First-principles data

Compound & Symmetry & Functional & Result \\
\hline
Au1 O2 Pd1 & C2/m, monoclinic & r²SCAN & interband part of Im ε(ω) at a photon energy of 3 eV 7.9; interband part of Im ε(ω) at a photon energy of 5 eV 5.5 \\
Ca1 Cu2 Si4 Y1 & Amm2, orthorhombic & r²SCAN & interband part of Im ε(ω) at a photon energy of 3 eV 14; interband part of Im ε(ω) at a photon energy of 5 eV 8.6 \\
Ba2 Na1 O1 & Cmme, orthorhombic & r2SCAN+rVV10 & interband part of Im ε(ω) at a photon energy of 0.5 eV 39; interband part of Im ε(ω) at a photon energy of 0.75 eV 17; interband part of Im ε(ω) at a photon energy of 1 eV 9.1; interband part of Im ε(ω) at a photon energy of 1.25 eV 7.9; interband part of Im ε(ω) at a photon energy of 1.5 eV 5.9; interband part of Im ε(ω) at a photon energy of 2 eV 1.9 \\
Bi1 Pd5 Se1 & P4/mmm, tetragonal & r²SCAN & interband part of Im ε(ω) at a photon energy of 0.5 eV 32; interband part of Im ε(ω) at a photon energy of 0.75 eV 26; interband part of Im ε(ω) at a photon energy of 1 eV 27; interband part of Im ε(ω) at a photon energy of 1.25 eV 30; interband part of Im ε(ω) at a photon energy of 1.5 eV 33; interband part of Im ε(ω) at a photon energy of 2 eV 21 \\
In1 Nb5 & P4/mmm, tetragonal & r²SCAN & interband part of Im ε(ω) at a photon energy of 0.5 eV 69; interband part of Im ε(ω) at a photon energy of 0.75 eV 66; interband part of Im ε(ω) at a photon energy of 1 eV 57; interband part of Im ε(ω) at a photon energy of 1.25 eV 45; interband part of Im ε(ω) at a photon energy of 1.5 eV 37; interband part of Im ε(ω) at a photon energy of 2 eV 25 \\
Rh3 Si1 Zr2 & R-3m, rhombohedral & r²SCAN & interband part of Im ε(ω) at a photon energy of 0.5 eV 50; interband part of Im ε(ω) at a photon energy of 0.75 eV 39; interband part of Im ε(ω) at a photon energy of 1 eV 42; interband part of Im ε(ω) at a photon energy of 1.25 eV 37; interband part of Im ε(ω) at a photon energy of 1.5 eV 34; interband part of Im ε(ω) at a photon energy of 2 eV 29 \\
Ni7 P2 Zn1 & I4/mmm, tetragonal & r²SCAN & interband part of Im ε(ω) at a photon energy of 3 eV 11; interband part of Im ε(ω) at a photon energy of 5 eV 5.2 \\
La1 Mg3 & Fm-3m, cubic & r²SCAN & interband part of Im ε(ω) at a photon energy of 3 eV 6.9; interband part of Im ε(ω) at a photon energy of 5 eV 6.7 \\
Sc3 Se4 & C2/m, monoclinic & r²SCAN & interband part of Im ε(ω) at a photon energy of 3 eV 8.0; interband part of Im ε(ω) at a photon energy of 5 eV 8.3 \\
Ag8Zn3Ga2 & C2/m & r²SCAN & interband part of Im ε(ω) at a photon energy of 3 eV 8.0; interband part of Im ε(ω) at a photon energy of 5 eV 3.8 \\
Cu3 O12 Ru4 & Im-3, cubic & r2SCAN+U & interband part of Im ε(ω) at a photon energy of 3 eV 7.3; interband part of Im ε(ω) at a photon energy of 5 eV 7.1 \\
ScPS & Pnma & r²SCAN & interband part of Im ε(ω) at a photon energy of 3 eV 13; interband part of Im ε(ω) at a photon energy of 5 eV 13 \\
Al1 B4 Y1 & Cmmm, orthorhombic & r²SCAN & interband part of Im ε(ω) at a photon energy of 3 eV 10; interband part of Im ε(ω) at a photon energy of 5 eV 9.9 \\
SrNi3Sn2 & C2/m & r²SCAN & interband part of Im ε(ω) at a photon energy of 0.5 eV 80; interband part of Im ε(ω) at a photon energy of 0.75 eV 39; interband part of Im ε(ω) at a photon energy of 1 eV 29; interband part of Im ε(ω) at a photon energy of 1.25 eV 19; interband part of Im ε(ω) at a photon energy of 1.5 eV 14; interband part of Im ε(ω) at a photon energy of 2 eV 9.2 \\
Co1 In2 Pd1 & P4/mmm, tetragonal & r²SCAN & interband part of Im ε(ω) at a photon energy of 3 eV 14; interband part of Im ε(ω) at a photon energy of 5 eV 9.3 \\
B7 Ru1 Ta3 & Cmcm, orthorhombic & r²SCAN & interband part of Im ε(ω) at a photon energy of 3 eV 16; interband part of Im ε(ω) at a photon energy of 5 eV 9.1 \\